monoclinic LiTi3O6 in Cm
functional: r2SCAN+U
conventional cell volume: 208.8 Å³
number of atoms in the cell: 20